Computed values

* hexagonal manganese tantalum sulfide MnTa₃S₈ in P6₃mc, no. 186: HSE06 computed band-gap energy 0.00 eV
* rhombohedral silver manganese chromium sulfide Ag₃MnCr₈S₁₆ in R3m, no. 160: HSE06 computed band-gap energy 0.00 eV
* rhombohedral yttrium titanium nitride YTiN₂ in R3̄m, no. 166: r²SCAN computed band-gap energy 0.00 eV
* SiO2 in I41/amd, -0.5% uniaxial strain along [100]: PBEsol computed band-gap energy 5.73 eV [lab value: unstrained SiO2 (quartz, P3121): band gap 9.0 eV (approximate)]
* monoclinic KCN₅O₂ in P2₁/c, no. 14: HSE12 computed band-gap energy 4.67 eV
* orthorhombic PbBiFeTiO₆ in Imm2, no. 44: HSE06 computed band-gap energy 2.80 eV
* orthorhombic Cs₂NaLiZn₂Se₄ in C222, no. 21: evGW0@PBEsol computed band-gap energy 3.08 eV
* orthorhombic Au₃SiBi in Imma, no. 74: r²SCAN computed band-gap energy 0.00 eV
* calcium magnesium fluoride CaMgF₄, film with its surfaces parallel to the (001) planes, thickness: approx. 8 Å, indexing: ordered cell, substitution: Cl for outermost F: HSE06 computed band-gap energy 6.53 eV
* orthorhombic strontium magnesium zinc fluoride SrMgZn₂F₈ in Cmmm, no. 65, (001)-plane biaxial strain: +0.8%: HSE06 computed band-gap energy 7.28 eV
* rhombohedral Hg₄ZnS₄Se in R3m, no. 160, constrained to the Cd₄ZnS₄Se lattice: PBEsol computed band-gap energy 0.00 eV
* monoclinic rubidium sodium iridium oxide Rb₃NaIr₂O₈ in C2/m, no. 12: HSE06 computed band-gap energy 1.88 eV
* orthorhombic strontium hafnium nitride SrHf₂N₃ in Immm, no. 71: r²SCAN computed band-gap energy 0.00 eV
* Cu5Al in F-43m, on the lattice of Cu5Sn: r²SCAN computed band-gap energy 0.00 eV
* monoclinic Ga₇Al₃ intermetallic in C2/m, no. 12: HSE06 computed band-gap energy 0.00 eV
* monoclinic copper tungsten sulfide CuWS₄ in P2/c, no. 13, under 6 GPa: WC computed band-gap energy 0.00 eV
* Ca2STe in P4/mmm: r2SCAN+rVV10 computed band-gap energy 2.15 eV
* tetragonal barium zinc silver germanide BaZn₂AgGe in I4mm, no. 107, constrained to the BaMg₂AgGe lattice: MS2 computed band-gap energy 0.00 eV
* monoclinic lanthanum tin silicide La₂SnSi in P2₁/m, no. 11: r²SCAN computed band-gap energy 0.00 eV
* orthorhombic Rb₂V₂Br₅Cl in Amm2, no. 38: HISS (remark: not the ground state) computed band-gap energy 4.52 eV
* orthorhombic hafnium platinum nickel silicide Hf₃Pt₂NiSi₃ in Imm2, no. 44: r2SCAN0 computed band-gap energy 1.92 eV
* orthorhombic strontium europium palladium arsenide SrEuPd₂As₂ in Imm2, no. 44: PBEsol computed band-gap energy 0.00 eV
* tetragonal sodium calcium iridium hydride NaCaIrH₆ in I4̄m2, no. 119: TASK computed band-gap energy 4.54 eV
* Ca6VO8 in Fm-3m: HSE06 computed band-gap energy 3.03 eV
* Rb3TaH8 in C2/c: r²SCAN computed band-gap energy 2.85 eV
* trigonal barium yttrium titanium oxide Ba₃YTi₂O₉ in P3̄m1, no. 164: HSE06 computed band-gap energy 0.00 eV
* trigonal ScSnIO₆ in P312, no. 149, (0001)-plane biaxial strain: +2.4%: r²SCAN computed band-gap energy 1.47 eV
* tetragonal sodium aluminum germanide NaAlGe in P4/nmm, no. 129: revTPSS computed band-gap energy 0.00 eV
* tetragonal barium copper gold oxide Ba₂CuAuO₄ in P4/mmm, no. 123: PBEsol+DMFT computed band-gap energy 0.00 eV
* Sr3Ca5As4 in C2, +3.38% shear strain between [010] and [001]: SOGGA computed band-gap energy 0.00 eV
* monoclinic lithium tin telluride LiSnTe₂ in C2/c, no. 15: HSE06 computed band-gap energy 0.00 eV
* trigonal cesium lanthanum cerium selenide Cs₂LaCeSe₄ in P3̄m1, no. 164: HSE06 computed band-gap energy 2.97 eV